Computed values

1. La<sub>2</sub>Ni<sub>3</sub> [Cmce, No. 64]: r²SCAN (remark: elastically unstable) stiffness matrix element C<sub>11</sub> 121 GPa, stiffness matrix element C<sub>12</sub> 71.3 GPa, stiffness matrix element C<sub>13</sub> 67.8 GPa, stiffness matrix element C<sub>22</sub> 97.0 GPa, stiffness matrix element C<sub>23</sub> 83.1 GPa, stiffness matrix element C<sub>33</sub> 102 GPa
2. Na<sub>2</sub>NbSe<sub>3</sub> [P-1, No. 2]: r2SCAN+rVV10 ρ<sub>calc</sub> 4.62 g/cm^3, formation energy ΔE<sub>cp</sub> relative to the most competing phases 48 meV per atom, cohesion energy 3.98 eV/atom
3. titanium monoboride [Pnma, No. 62]: rVV10 magnetic moment 0.00 μB/atom
4. InI<sub>2</sub>F [Immm, No. 71]: HSE computed electronic band gap 2.24 eV